Simulation summary

| Formula | Space group | Functional | Remark | Result |
|---|---|---|---|---|
| GdFe2Si2 | I4/mmm | PBEsol | - | conventional cell volume (10 atoms) 146.3 Å³ |
| K3MnS3 | P2_1/c | r²SCAN+rVV10 | - | conventional cell volume 756.3 Å³; number of formula units Z 4 |
| LiNCO | R-3 | PET-MAD-S 1.6 (machine-learned potential) | - | conventional cell volume (hexagonal axes, Z = 18) 954.9 Å³ |
| Ag3Sb | Pmm2 | r²SCAN+rVV10 | - | conventional cell volume 77.54 Å³; number of formula units Z 1 |
| Ag5Ge | R32 | r2SCAN | - | conventional cell volume (hexagonal axes) 311.6 Å³; number of formula units Z 3; volume per atom 17.31 Å³ |
| K4H2Cl | R-3m | r²SCAN+rVV10 | - | conventional cell volume (hexagonal axes, Z = 3) 649.3 Å³ |
| Nd2MnO4 | I4/mmm | SevenNet-0 (machine-learned potential) | doubtful: it relaxed to a cell whose proportions differ from the given one's by over 8% | conventional cell volume 202.4 Å³; number of formula units Z 2 |
| Na2Ag2SeTe | P4mm | PBEsol+D3 | - | conventional cell volume 134.2 Å³; number of formula units Z 1 |